Computed values

Crystal	Symmetry	Method	Result
Sn2Te3	P1	DFT-r2SCAN	unit cell volume 345.3 Å³; number of formula units Z 2
SnPbSSe	R3m	r2SCAN+rVV10	unit cell volume (hexagonal axes) 636.5 Å³; number of atoms in the cell 24